First-principles data

When the barium magnesium selenide BaMgSe2 [Pnma, no. 62] is calculated with r²SCAN+rVV10, the unit cell volume (16 atoms) is 449.1 Å³.